DFT results

Calculations on NiPd6Sb (P4/nmm) with r²SCAN yield an enthalpy of formation of -0.20 eV atom⁻¹.
Calculations on AlInPd<sub>4</sub>La<sub>2</sub> (#164) with r²SCAN yield an enthalpy of formation of -0.86 eV atom⁻¹.
Calculations on Hf<sub>2</sub>Ti<sub>3</sub>W<sub>2</sub>N<sub>7</sub> (#160) with BEEF-vdW (remark: doubtful: it includes the strain energy of another functional's geometry) yield an enthalpy of formation of -1.10 eV atom⁻¹.
With r²SCAN, we obtain for Zr4NiZn (P4/mmm) an enthalpy of formation of -0.23 eV atom⁻¹.